Computed values

When zinc-blende ZnS (space group F-43m, cubic) is calculated with r²SCAN, the energy above hull is 0.0 meV/atom, the cohesive energy is 3.19 eV/atom and the density is 4.13 g/cm³. Experiment gives ZnS (F-43m) a cohesive energy of 609 kJ/mol (zinc blende) and a density of 4.079 g/cm³ (sphalerite).
When C4H3CuI2N2 (space group P212121, orthorhombic) is calculated with r2SCAN+rVV10, the electron density of states mass is 6.0 m_e, the effective density of conduction states at 300 K is 3.7e+20 per cm³, the distance to the next conduction band is 0.00 eV, the hole mass is 1.5 m_e, the hole density of states mass is 5.2 m_e and the effective density of valence states at 300 K is 3e+20 per cm³.
We ran PBE0 on an Al–H defect pair (Al_La–H_i) in hexagonal La2O3 and found that its binding energy (positive if they attract) (Al_La(0) + H_i(+1) → Al_La–H_i(+1)) is 0.87 eV and its binding energy (positive if they attract) (Al_La(0) + H_i(-1) → Al_La–H_i(-1)) is 0.31 eV.
We ran r2SCAN with HSE06 band edges on Si on Ga's site in ZnGaAlO4 (space group Imma) (in the growth that favours it most) and found that its formation energy with Fermi level in mid gap is -0.44 eV.